First-principles data

compound, symmetry, method, coefficient of linear thermal expansion parallel to c at room temperature from DFT with the r2SCAN functional [×10⁻⁶ K⁻¹]
MgZr₂O₅ (magnesium zirconium oxide), No. 63, "r2SCAN, quasi-harmonic to first order", 8.5